First-principles data

According to PBEsol, ordered TaSi<sub>1.5</sub>Ge<sub>0.5</sub>C<sub>2</sub> in I-4m2, no. 119 (under biaxial strain of -1.5% in the (110) plane) has a density of states within about 0.2 eV of the Fermi energy of 0.532 states/eV per atom, a strain-induced change in total energy of 3.948 meV/atom and a mean biaxial stress (tension positive) of -3.242 GPa.
At the r²SCAN level, Au3 Ge4 La2 Pd1 in P4mm, no. 99 shows a shortest Pd–Ge distance of 2.47 Å, a shortest Au–Ge distance of 2.50 Å, a shortest La–Ge distance of 3.34 Å and a shortest La–Au distance of 3.38 Å.